Y6Mg5Zn [Cmmm]
functional: r²SCAN
CIELAB lightness L*: 78
a* value: 2
b* (CIELAB color): 0.00
CIELAB chroma C*: 2

Lu2Ti4O11 [C2/c], Cr on Ti's site, site 8f at 0.11 0.02 0.82, in the growth that favours it most
functional: r2SCAN with HSE06 band edges
remark: further charges may be stable
midgap formation energy: 0.28 eV

F6 Li1 Ru1 [No. 149], +2.4% biaxial strain in the (0001) plane
functional: r²SCAN
lowest optical phonon frequency at Γ (imaginary shown as negative): 125.0 cm-1

Ag1 Ca1 Ga3 [No. 119], on the lattice of CaMgGa3
functional: GGA-PBEsol
ρλ figure of merit for c-axis transport: 14.99 10⁻¹⁶ Ω m²

Ag1 La1 Sn1 Te3 [No. 63]
functional: r2SCAN+rVV10
DOS effective mass m_d* of the conduction band: 0.98 m_0
N_c at room temperature: 2.4e+19 cm^-3
splitting between the lowest and second-lowest conduction bands: 0.43 eV
m_h*: 0.46 m_0
hole DOS mass m_dh: 0.99 m_0
300 K effective density of valence-band states N_V: 2.5e+19 cm^-3

Al4 Co1 Cu1 Ir2 [No. 21]
functional: GGA-PBEsol
remark: without LO-TO splitting
top zone-centre optical mode: 501 cm-1

Al1 Au1 S2 [No. 13], +2.25% uniaxial strain along [001]
functional: PET-OMat-S+D3(BJ) (machine-learned potential)
lowest optical phonon frequency at Γ (imaginary shown as negative): 44.73 cm-1

Br1 La1 O4 S1 [No. 12]
functional: r²SCAN
effective electron mass in the b direction: 11 m_0
c-axis electron effective mass: 40 m_0

Ag2 Ir3 O8 [No. 12]
functional: HSE
max abs(m) in Ir atomic spheres: 0.74 μ_B
max abs(m) in O atomic spheres: 0.28 μ_B

S3 Sn2 [No. 12]
functional: DFT-LDA
lowest optical phonon frequency at Γ (imaginary shown as negative): 61.76 cm-1

Se3 Te1 V2 [No. 6]
functional: r2SCAN+rVV10
single-layer thickness (outermost atoms, center to center): 3.36 Å
interlayer spacing in the crystal: 6.14 Å
nearest atom-pair distance across the interlayer gap: 3.53 Å

Co1 O6 Sr2 Tc1 [No. 2]
functional: r2SCAN+U
formation energy per atom: -2.33 eV/atom